Computed values

Formula & Symmetry & Method & Result & experimental value \\
\hline
WCrRh$_6$ & P4/mmm, tetragonal & r2SCAN with spin–orbit coupling & magnetocrystalline anisotropy constant -0.45 MJ/m³; magnetocrystalline anisotropy energy -0.31 meV per magnetic atom; net spin magnetization 0.24 T & - \\
Pd5Pt & C2/m & r2SCAN with spin–orbit coupling & magnetocrystalline anisotropy constant 1.59 MJ/m³; magnetocrystalline anisotropy energy 0.15 meV per magnetic atom; magnetocrystalline anisotropy field μ₀H_A 12 T; dimensionless magnetic hardness (κ) 4.11; BH_max limit 24 kJ/m³; net spin magnetization 0.34 T & - \\
Co$_5$FeO$_{12}$ & C2/m, monoclinic & r2SCAN with spin–orbit coupling & magnetocrystalline anisotropy constant 0.20 MJ/m³; magnetocrystalline anisotropy energy 0.044 meV per magnetic atom; net spin magnetization 0.19 T & - \\
Na2Mn2Br7 & C2/m & r2SCAN with spin–orbit coupling & magnetocrystalline anisotropy constant 0.34 MJ/m³; magnetocrystalline anisotropy energy 0.38 meV per magnetic atom; magnetocrystalline anisotropy field μ₀H_A 2.9 T; dimensionless magnetic hardness (κ) 2.19; BH_max limit 18 kJ/m³; net spin magnetization 0.30 T & - \\
MnPdAuZn & I$\bar{4}$m2, tetragonal & r2SCAN with spin–orbit coupling & magnetocrystalline anisotropy constant 3.04 MJ/m³; magnetocrystalline anisotropy energy 1.2 meV per magnetic atom & - \\
Fe$_6$Ge$_2$Si & P$\bar{6}$2m, hexagonal & r2SCAN with spin–orbit coupling & magnetocrystalline anisotropy constant -0.53 MJ/m³; magnetocrystalline anisotropy energy -0.061 meV per magnetic atom; net spin magnetization 1.41 T & - \\
C36 MgNi$_2$ & P6$_3$/mmc, hexagonal & r2SCAN with spin–orbit coupling & magnetocrystalline anisotropy constant 0.15 MJ/m³; magnetocrystalline anisotropy energy 0.018 meV per magnetic atom; net spin magnetization 0.14 T & - \\
Zr2VZn & P4/mmm & r2SCAN with spin–orbit coupling & magnetocrystalline anisotropy constant 0.41 MJ/m³; magnetocrystalline anisotropy energy 0.19 meV per magnetic atom & - \\
Fe$_3$Rh$_4$Si & I4/mmm, tetragonal & r2SCAN with spin–orbit coupling & magnetocrystalline anisotropy constant -0.91 MJ/m³; magnetocrystalline anisotropy energy -0.20 meV per magnetic atom; net spin magnetization 1.39 T & - \\
VWFe2 & P4/mmm & r2SCAN with spin–orbit coupling & magnetocrystalline anisotropy constant 0.95 MJ/m³; magnetocrystalline anisotropy energy 0.10 meV per magnetic atom; magnetocrystalline anisotropy field μ₀H_A 3.4 T; dimensionless magnetic hardness (κ) 1.55; BH_max limit 99 kJ/m³; net spin magnetization 0.70 T & - \\
MnIn$_3$O$_6$ & R$\bar{3}$, rhombohedral & r2SCAN with spin–orbit coupling & magnetocrystalline anisotropy constant -0.024 MJ/m³; magnetocrystalline anisotropy energy -0.019 meV per magnetic atom; net spin magnetization 0.37 T & - \\
La$_3$AlVS$_7$ & P6$_3$, hexagonal & r2SCAN with spin–orbit coupling & magnetocrystalline anisotropy constant -0.033 MJ/m³; magnetocrystalline anisotropy energy -0.056 meV per magnetic atom & - \\
lithium manganese phosphate & Cmcm, orthorhombic & r2SCAN with spin–orbit coupling & magnetocrystalline anisotropy constant 0.040 MJ/m³ & - \\
ZnMnF$_6$ & R$\bar{3}$, rhombohedral & r2SCAN with spin–orbit coupling & magnetocrystalline anisotropy constant -0.030 MJ/m³; magnetocrystalline anisotropy energy -0.017 meV per magnetic atom; net spin magnetization 0.37 T & saturation moment per atom 0.359 μB (LiSbF6 type, 4.2 K, magnetization vs 1/H) \\
ScFePt$_2$ & P4/mmm, tetragonal & r2SCAN with spin–orbit coupling & magnetocrystalline anisotropy constant 7.77 MJ/m³; magnetocrystalline anisotropy energy 3.0 meV per magnetic atom & - \\
Hf4VIn3 & P4/mmm & r2SCAN with spin–orbit coupling & magnetocrystalline anisotropy constant 1.95 MJ/m³; magnetocrystalline anisotropy energy 2.0 meV per magnetic atom & - \\
CaMnO$_2$Cl & C2/m, monoclinic & r2SCAN with spin–orbit coupling & magnetocrystalline anisotropy constant 0.69 MJ/m³; magnetocrystalline anisotropy energy 0.35 meV per magnetic atom & - \\
MnAl$_2$Te$_4$ & I$\bar{4}$2m, tetragonal & r2SCAN with spin–orbit coupling & magnetocrystalline anisotropy constant 0.018 MJ/m³; magnetocrystalline anisotropy energy 0.025 meV per magnetic atom & - \\
YMnInSe$_3$ & P2$_1$/m, monoclinic & r2SCAN with spin–orbit coupling & magnetocrystalline anisotropy constant 0.091 MJ/m³; magnetocrystalline anisotropy energy 0.094 meV per magnetic atom & - \\
MgCrPt$_6$ & P4/mmm, tetragonal & r2SCAN with spin–orbit coupling & magnetocrystalline anisotropy constant 2.03 MJ/m³; magnetocrystalline anisotropy energy 1.5 meV per magnetic atom & - \\
Ru2MnGe & Fm-3m & r2SCAN with spin–orbit coupling & magnetocrystalline anisotropy constant 3.24 MJ/m³; magnetocrystalline anisotropy energy 1.1 meV per magnetic atom & - \\
MnAl$_2$ & Cmcm, orthorhombic & r2SCAN with spin–orbit coupling & magnetocrystalline anisotropy constant 0.29 MJ/m³; magnetocrystalline anisotropy energy 0.077 meV per magnetic atom & - \\
V$_3$PtC & Pm$\bar{3}$m, cubic & r2SCAN with spin–orbit coupling & magnetocrystalline anisotropy constant 0.99 MJ/m³; magnetocrystalline anisotropy energy 0.13 meV per magnetic atom & - \\
V$_4$C$_2$SbAs & P$\bar{6}$m2, hexagonal & r2SCAN with spin–orbit coupling & magnetocrystalline anisotropy constant 0.33 MJ/m³; magnetocrystalline anisotropy energy 0.11 meV per magnetic atom & - \\